LaYMo2N6 (Pm), -2.4% uniaxial strain along [001] by DFT-PBEsol -> strain-induced change in total energy 3.003 meV atom⁻¹, uniaxial tensile stress (negative in compression) -2.499 GPa
double perovskite Ca₂InTaO₆ by DFT-PBEsol -> total (electronic + ionic) dielectric constant 26 [experimental value: static permittivity 24 (ceramic, at microwave frequency)]
RhTi3Se6 (R-3) by DFT-r2SCAN -> reflectance at 450 nm 39 %, reflectance at 550 nm 37 %, reflectance at 633 nm 40 %, reflectance at 650 nm 41 %
Hf5Ge3 (P63/mcm), dilute P solute by DFT-r2SCAN (remark: it replaces Ge; with a chemical potential of -1.13 eV for the replaced atom) -> solution energy E_sol (elemental solute reference) -1.95 eV